First-principles data

We ran r2SCAN meta-GGA on PtSO4 [C2/c] and found that its average Bader volume of Pt is 23.3 Å^3, its average Bader volume of S is 3.5 Å^3 and its average Bader volume of O is 14.6 Å^3.

When pyrochlore Ti2Eu2O7 is calculated with r2SCAN meta-GGA, the average Bader volume of Eu is 14.6 Å^3, the average Bader volume of Ti is 6.9 Å^3 and the average Bader volume of O is 12.8 Å^3.

We ran r2SCAN meta-GGA on Ti3ZrHf2N6 [C2/m, #12] and found that its average Bader volume of Hf is 10.6 Å^3, its average Bader volume of Zr is 10.9 Å^3, its average Bader volume of Ti is 8.2 Å^3 and its average Bader volume of N is 11.9 Å^3.

We ran r2SCAN meta-GGA on SnTi2N [R3m, #160] and found that its average Bader volume of Ti is 10.3 Å^3, its average Bader volume of Sn is 24.5 Å^3 and its average Bader volume of N is 11.9 Å^3.

We ran r2SCAN+U+rVV10 on TiCu2F8 [C2/m, #12] and found that its average Bader volume of Cu is 9.2 Å^3, its average Bader volume of Ti is 6.5 Å^3 and its average Bader volume of F is 13.1 Å^3.

When BaIn2SnBr6 [R3] is calculated with r2SCAN+rVV10, the average Bader volume of Ba is 28.8 Å^3, the average Bader volume of In is 32.0 Å^3, the average Bader volume of Sn is 26.2 Å^3 and the average Bader volume of Br is 37.9 Å^3.

When Mn2Pd5Au5 [C2/m] is calculated with r2SCAN meta-GGA, the average Bader volume of Mn is 10.8 Å^3, the average Bader volume of Pd is 15.8 Å^3 and the average Bader volume of Au is 18.1 Å^3.

We ran r2SCAN meta-GGA on ScCuGa [P63/mmc] and found that its average Bader volume of Sc is 11.3 Å^3, its average Bader volume of Cu is 17.9 Å^3 and its average Bader volume of Ga is 19.9 Å^3.

When silicon dioxide [Ima2, #46] is calculated with r2SCAN meta-GGA, the average Bader volume of Si is 2.7 Å^3 and the average Bader volume of O is 18.5 Å^3.

When B8 barium monoxide is calculated with r2SCAN meta-GGA, the average Bader volume of Ba is 24.6 Å^3 and the average Bader volume of O is 16.5 Å^3.

We ran r2SCAN meta-GGA on Sn4O9P2 [P-1, #2] and found that its average Bader volume of Sn is 25.9 Å^3, its average Bader volume of P is 2.8 Å^3 and its average Bader volume of O is 16.8 Å^3.

When YbTl3Se3 [P21/m, #11] is calculated with r2SCAN+rVV10, the average Bader volume of Tl is 34.7 Å^3, the average Bader volume of Yb is 15.4 Å^3 and the average Bader volume of Se is 31.7 Å^3.